According to r2SCAN with spin–orbit coupling, LaAsP₄ (P2₁/m, monoclinic) has a r2SCAN band gap with spin-orbit coupling of 0.27 eV.
According to r2SCAN with spin–orbit coupling, Ba₃SbBO₃ (P6₃/mmc, hexagonal) has a r2SCAN band gap with spin-orbit coupling of 1.88 eV.
According to r2SCAN with spin–orbit coupling, HfZrIr₂As₂ (Pm, monoclinic) has a r2SCAN band gap with spin-orbit coupling of 0.07 eV.
According to r2SCAN with spin–orbit coupling, YBi₁₅O₂₄ (Pm, monoclinic) has a r2SCAN band gap with spin-orbit coupling of 1.85 eV.
At the r2SCAN with spin–orbit coupling level, Cd₂Si₂As₃P (C2, monoclinic) shows a r2SCAN band gap with spin-orbit coupling of 1.35 eV.
According to r2SCAN with spin–orbit coupling, BaZnSi₃O₈ (P-1, triclinic) has a r2SCAN band gap with spin-orbit coupling of 4.80 eV.
At the r2SCAN with spin–orbit coupling level, Hf3O3N2 (Cm) shows a r2SCAN band gap with spin-orbit coupling of 3.55 eV.
According to r2SCAN with spin–orbit coupling, BH₃Se (Pmc2₁, orthorhombic) has a r2SCAN band gap with spin-orbit coupling of 4.71 eV.
At the r2SCAN with spin–orbit coupling level, AgTeO3 (P21/c) shows a r2SCAN band gap with spin-orbit coupling of 2.25 eV.
According to r2SCAN with spin–orbit coupling, C10H8N8Pt (C2/c) has a r2SCAN band gap with spin-orbit coupling of 1.98 eV.
At the r2SCAN with spin–orbit coupling level, MoO₂(TeO₃) (P2₁/c, monoclinic) shows a r2SCAN band gap with spin-orbit coupling of 2.99 eV.
According to r2SCAN with spin–orbit coupling, VAtO₅ (Cc, monoclinic) has a r2SCAN band gap with spin-orbit coupling of 1.71 eV.